Calculated properties

| Formula | Space group | Theory | High-frequency dielectric constant | Index of refraction | Optical birefringence | sub-gap reflectivity R | Electronic polarisability [Å³ per formula unit] |
|---|---|---|---|---|---|---|---|
| Mg6SiO8 | Fm-3m, cubic | HSE | 2.84 | 1.69 | 0.000 | 0.065 | 13.0 |
| CrAgO4 | Cmcm, orthorhombic | HSE | 6.40 | 2.53 | 0.352 | 0.188 | 12.9 |